{"compound": "Fe1 Mo1 O6 Pb2", "space_group": "P4/mmm, tetragonal", "method": "DFT-PBEsol", "remark": "another spin order may be lower", "magnetic moment per formula unit [μB]": 3.31}
{"compound": "N2 V1 Zr1", "space_group": "P4/mmm, tetragonal", "method": "DFT-PBEsol", "remark": "another spin order may be lower", "total magnetic moment [μB per formula unit]": 0.81}
{"compound": "Re2 Se5 Ta2 Te3", "space_group": "P3m1, trigonal", "method": "rev-vdW-DF2", "total magnetic moment [μB per formula unit]": 0.36}
{"compound": "Ca2 Fe3 La1 O9", "space_group": "P3̄m1, trigonal", "method": "vdW-DF-C09", "remark": "another spin order may be lower", "magnetic moment per formula unit [μB]": 9.66}
{"compound": "Cu4 In1 Mg1", "space_group": "F4̄3m, cubic", "method": "DFT-r2SCAN", "total magnetic moment per formula unit [μB]": 0.00}
{"compound": "Be15 Bi1 Ge16 P32", "space_group": "P4̄, tetragonal", "method": "DFT-HSE06", "magnetic moment [μB/formula unit]": 0.00}
{"compound": "As1 C2 Sc4", "space_group": "Cmcm, orthorhombic", "method": "DFT-r2SCAN", "total spin moment [μB/formula unit]": 0.00}
{"compound": "La4 Li1 Ni1 O8", "space_group": "Cmmm, orthorhombic", "method": "r2SCAN+U", "net magnetic moment [μB per formula unit]": 0.00}
{"compound": "Ba2Ca3O5", "space_group": "C2/m", "method": "DFT-r2SCAN", "magnetic moment per formula unit [μB]": 0.00}
{"compound": "Ca1 O5 V2", "space_group": "Pmmn, orthorhombic", "method": "DFT-HSE06", "total spin moment [μB per formula unit]": 0.00}
{"compound": "Li2SrSiTe4", "space_group": "I-42m", "method": "DFT-r2SCAN", "net magnetic moment [μB/formula unit]": 0.00}
{"compound": "(AsCl3)(AsF3)", "space_group": "P-1", "method": "r2SCAN+rVV10", "total magnetic moment [μB per formula unit]": 0.00}